1. BaHg intermetallic (space group Pm-3m): r2SCAN magnetic moment 0.00 μB/formula unit
2. USn intermetallic (space group I41/amd): HSE06 (remark: doubtful: it relaxed to a cell whose proportions differ from the given one's by over 8%; another spin order may be lower) magnetic moment 3.14 μB/formula unit
3. NaLi2VO4 (space group Pmn21): r2SCAN+rVV10 magnetic moment 0.00 μB/formula unit
4. iron silicide FeSi2 (space group Fmmm): PBEsol magnetic moment 0.00 μB/formula unit
5. titanium iron gallium carbide TiFe2GaC2 (space group P63/mmc): r2SCAN magnetic moment 0.00 μB/formula unit
6. zirconium tantalum carbide ZrTa2C2 (space group Immm): r2SCAN+rVV10 magnetic moment 0.00 μB/formula unit
7. RaIn4Se7 (space group P31): r2SCAN magnetic moment 0.00 μB/formula unit
8. FeCoPt intermetallic (space group P-3m1): r2SCAN magnetic moment 5.43 μB/formula unit
9. Sr3ZrRuO7 (space group I4mm): r2SCAN (remark: another spin order may be lower) magnetic moment 2.15 μB/formula unit
10. lead nickel fluoride PbNi2F6 (space group Fm-3m): r2SCAN+U magnetic moment 0.00 μB/formula unit
11. Mg2CdTeSe2 (space group Cmc21): HSEsol magnetic moment 0.00 μB/formula unit
12. manganese beryllium telluride MnBeTe2 (space group Cm): SCAN+rVV10 (remark: not the ground state) magnetic moment 5.0 μB/formula unit
13. Heusler Co2VAl: r2SCAN magnetic moment 2.0 μB/formula unit
14. NaLi4Cl5 (space group R-3m): r2SCAN magnetic moment 0.00 μB/formula unit
15. Cu2As4S3Cl2 (space group P21/m): r2SCAN+rVV10 magnetic moment 0.00 μB/formula unit
16. Cs2TlCu2F7 (space group I4/mmm): r2SCAN magnetic moment 0.00 μB/formula unit